Simulation summary

Cs4RhO4 in C2/m
functional: hybrid DFT (HSE06)
remark: another spin order may be lower
magnetic moment: 3.00 μB/formula unit

LiMgPO4 in #62
functional: DFT (r2SCAN)
total spin moment: 0.00 μB/formula unit

BaBr2 in #61
functional: r2SCAN+rVV10
magnetic moment: 0.00 μB per formula unit

Cr4AlC2P in P-6m2
functional: DFT (r2SCAN)
total spin moment per formula unit: 0.00 μB

Co3NiCu2 in #99
functional: DFT (r2SCAN)
remark: another spin order may be lower
total spin moment: 6.20 μB/formula unit

TlNiCl3 in #194
functional: r2SCAN+U
total spin moment: 0.00 μB per formula unit

hexagonal AgNiO2 in #194
functional: r2SCAN+rVV10
magnetic moment: 1.0 μB/formula unit

LiSrLa2AsS3 in #31
functional: DFT (r2SCAN)
total magnetic moment per formula unit: 0.00 μB

Zr2CrFe3 in R-3m
functional: DFT (LDA)
remark: not the ground state
total magnetic moment per formula unit: 3.44 μB

Al3SbI6 in Cm
functional: r2SCAN+rVV10
magnetic moment: 0.00 μB/formula unit

PuHICl in #160
functional: r2SCAN+rVV10
total magnetic moment per formula unit: 0.00 μ_B

MnWO4(SeO3) in #147
functional: HSE06+D3
remark: the magnetic order is undecided
total spin moment: 3.0 μB/formula unit